{"compound": "orthorhombic Pb4SeTe3", "space_group": "Pmmm", "method": "MACE-MPA-0 (machine-learned potential)", "volume [Å³ per atom]": 34}
{"compound": "triclinic Ag3(NO3)2(SCN)", "space_group": "P-1", "method": "r2SCAN", "nearest neighbours (C–N) [Å]": 1.17, "nearest neighbours (N–O) [Å]": 1.24, "nearest neighbours (C–S) [Å]": 1.65, "nearest neighbours (Ag–N) [Å]": 2.26, "nearest neighbours (Ag–O) [Å]": 2.37, "nearest neighbours (Ag–S) [Å]": 2.58}
{"compound": "anti-B-sesquioxide-type Mg3N2", "space_group": "C2/m", "method": "r2SCAN", "volume [Å³ per atom]": 12}
{"compound": "tetragonal CaPt3Si", "space_group": "I4mm", "method": "PBEsol", "volume [Å³ per atom]": 17}